DFT results

With DFT-r2SCAN, we obtain for MgMo4Ir5 (P4/mmm) (remark: metallic, and in good metals electrons carry most of the heat) a bulk-to-shear modulus ratio of 1.72, a longitudinal speed of sound of 5.61 km s⁻¹, a transverse sound velocity of 3.21 km s⁻¹, an average acoustic velocity of 3.57 km s⁻¹, a Debye characteristic temperature of 433 K and a minimal lattice thermal conductivity (k_min) of 1.1 W m⁻¹ K⁻¹. With DFT-r2SCAN, we obtain for LaSc2Ag (P4/mmm) (remark: metallic, and in good metals electrons carry most of the heat) a bulk-to-shear modulus ratio of 1.67, a longitudinal speed of sound of 4.04 km s⁻¹, a transverse sound velocity of 2.33 km s⁻¹, an average acoustic velocity of 2.59 km s⁻¹, a Debye characteristic temperature of 262 K and a minimal lattice thermal conductivity (k_min) of 0.56 W m⁻¹ K⁻¹. Calculations on C16H16CaO5S (Cmc2_1) with r²SCAN+rVV10 yield a bulk-to-shear modulus ratio of 2.58, a longitudinal speed of sound of 3.58 km s⁻¹, a transverse sound velocity of 1.81 km s⁻¹, an average acoustic velocity of 2.03 km s⁻¹, a Debye characteristic temperature of 279 K and a minimal lattice thermal conductivity (k_min) of 0.85 W m⁻¹ K⁻¹. Calculations on Ta4MoC4 (I4/m) with DFT-r2SCAN (remark: metallic, and in good metals electrons carry most of the heat) yield a bulk-to-shear modulus ratio of 1.49, a longitudinal speed of sound of 6.41 km s⁻¹, a transverse sound velocity of 3.81 km s⁻¹, an average acoustic velocity of 4.22 km s⁻¹, a Debye characteristic temperature of 550 K and a minimal lattice thermal conductivity (k_min) of 1.5 W m⁻¹ K⁻¹.